DFT results

With DFT (r2SCAN), we obtain for AsP2 (Cmc21) a magnetic moment of 0.00 μB/formula unit.